Calculated properties

crystal	symmetry	system	theory	result
TaPd	R-3m	-	PBEsol+DMFT	largest local d moment surviving at long times in the paramagnet 0.016 μ_B; maximum equal-time d-shell moment 0.780 μ_B; mass enhancement factor 1.011
MnScCsBr6	P312, No. 149	-	PBEsol+DMFT	largest local d moment surviving at long times in the paramagnet 4.874 μ_B; maximum equal-time d-shell moment 4.887 μ_B
Pt5Ni3Si4	I-42m, No. 121	I-42m order with 75% unlike pairs	PBEsol+DMFT	largest local d moment surviving at long times in the paramagnet 0.077 μ_B; maximum equal-time d-shell moment 0.979 μ_B; mass enhancement factor 1.161
NiPtBa2Sb2	P-6m2, No. 187	-	PBEsol+DMFT	largest local d moment surviving at long times in the paramagnet 0.526 μ_B; maximum equal-time d-shell moment 0.997 μ_B; mass enhancement factor 2.220
manganese mononitride	I4/m, No. 87	-	PBEsol+DMFT	largest local d moment surviving at long times in the paramagnet 0.471 μ_B; maximum equal-time d-shell moment 2.071 μ_B; mass enhancement factor 1.642
GaFeMo	P-62m, No. 189	-	PBEsol+DMFT	largest local d moment surviving at long times in the paramagnet 0.227 μ_B; maximum equal-time d-shell moment 1.817 μ_B
Ni4PtPd4Co4	I4/m, No. 87	-	PBEsol+DMFT	largest local d moment surviving at long times in the paramagnet 1.637 μ_B; maximum equal-time d-shell moment 1.892 μ_B
NiCo5ZrGe6	Cmm2, No. 35	-1% biaxial strain in the (010) plane	PBEsol+DMFT	largest local d moment surviving at long times in the paramagnet 0.234 μ_B; maximum equal-time d-shell moment 1.406 μ_B; mass enhancement factor 1.352